{"compound": "monoclinic KBPO4F", "space_group": "#9", "method": "r²SCAN", "volume [Å³/atom]": 13}
{"compound": "2H-tungsten diselenide", "system": "P-for-Se substitution paired with a W-site vacancy", "method": "HSE06", "remark": "P_Se–v_W(+1) can rearrange into a lower defect; P_Se–v_W(0) can rearrange into a lower defect; P_Se–v_W can rearrange into a lower defect", "transition level above valence band (+1/0) [eV]": 0.02, "transition level below conduction band (+1/0) [eV]": 1.43}
{"compound": "tetragonal MgGa2SnN4", "space_group": "#121", "system": "hole transport", "method": "r2SCAN + spin-orbit coupling", "Seebeck coefficient at 300 K (doping 1e+18 per cm³) [μV/K]": 649, "Seebeck coefficient at 300 K (doping 1e+19 per cm³) [μV/K]": 451, "Seebeck coefficient at 300 K (doping 1e+20 per cm³) [μV/K]": 261, "Seebeck coefficient at 300 K (doping 1e+21 per cm³) [μV/K]": 102}
{"compound": "hexagonal AgAuGa2O4", "space_group": "#187", "system": "at T = 600 K", "method": "r²SCAN", "frequency below which heat is carried (50%) [cm-1]": 84, "frequency below which heat is carried (90%) [cm-1]": 251}
{"compound": "(100) tetragonal Ba3TiO5 surface", "space_group": "#140", "system": "terminated by Ba over 2 O, from the bulk band edges", "method": "r²SCAN", "surface ionization energy [eV]": 2.1}
{"compound": "(100) monoclinic La3Ni7Cu2 surface", "space_group": "#12", "system": "12.3-Å-thick slab", "method": "HSE06", "density of states within about 0.2 eV of the Fermi level [states/eV per atom]": 0.422}
{"compound": "tetragonal Zn3P2S8", "space_group": "#118", "system": "S-site vacancy, Wyckoff 8i, x = 0.03, y = 0.24, z = 0.37, growth conditions giving the defect its lowest formation energy", "method": "r2SCAN with HSE06 band edges", "remark": "further charges may be stable", "formation energy with Fermi level at valence band top (charge +2) [eV]": 0.28, "formation energy with Fermi level at valence band top (charge +1) [eV]": 0.66, "formation energy with Fermi level at valence band top (charge 0) [eV]": 1.35}
{"compound": "tetragonal Au3AgIn3Sb2", "space_group": "#119", "method": "GGA-PBEsol", "volume [Å³/atom]": 23}
{"compound": "rhombohedral calcium titanate", "space_group": "#148", "expt.": "CaTiO3 (Pnma): electronic permittivity 6 (300 K); CaTiO3 (perovskite, orthorhombic, Pnma): refractive index 2.38 (at 589 nm), size of the birefringence 0.002 (single crystal, at 589 nm)", "method": "r2SCAN shifted to the HSE06 gap", "refractive index at long wavelengths": 2.03, "electronic permittivity": 4.13, "refractive index at 589 nm": 2.08, "birefringence at long wavelengths": 0.121, "birefringence at 589 nm": 0.135, "Abbe number": 31}
{"compound": "MoMnRhSi", "space_group": "F-43m", "method": "r²SCAN", "nearest neighbours (Mn–Rh) [Å]": 2.59, "nearest neighbours (Mo–Mn) [Å]": 2.59, "nearest neighbours (Mo–Si) [Å]": 2.59}
{"compound": "trigonal Rb3BiPu2O9", "space_group": "#156", "method": "r²SCAN", "effective density of valence states at 300 K [per cm³]": 8.5e+20, "distance to the next valence band of its spin [eV]": 0.00, "distance to the valence top of the other spin [eV]": 0.38}
{"compound": "hexagonal Co5Ir", "space_group": "#189", "method": "r²SCAN", "mean Bader basin volume (Co) [Å³]": 10.4, "mean Bader basin volume (Ir) [Å³]": 16.5}
{"compound": "orthorhombic PdSe2F", "space_group": "#20", "method": "r²SCAN", "volume [Å³/atom]": 19}
{"compound": "cubic strontium hexafluoroplumbate", "space_group": "#225", "method": "r2SCAN+SOC", "mean electron mass [m_e]": 0.99}
{"compound": "orthorhombic Y5Pd2In4", "space_group": "#55", "system": "dilute P impurity", "method": "r²SCAN", "remark": "it replaces Pd; with a chemical potential of -1.51 eV for the replaced atom", "heat of solution from its element [eV]": -1.81}
{"compound": "monoclinic tin arsenide", "space_group": "#12", "method": "r2SCAN+rVV10", "theoretical least direct gap [eV]": 0.28, "theoretical band gap with spin-orbit coupling [eV]": 0.26}